formula; space group; method; remark; result
NaCuTa2S4; R3m; HSEsol; -; net moment 0.00 μB/formula unit
TaFeAs; P-62m; WC; -; total spin moment per formula unit 0.48 μB
Sb4As3; R-3m; r2SCAN+rVV10; -; total spin moment 0.00 μB per formula unit
Fe2Cr3O12; P2_1/c; r2SCAN+rVV10; not the ground state; net magnetic moment 10.00 μB/formula unit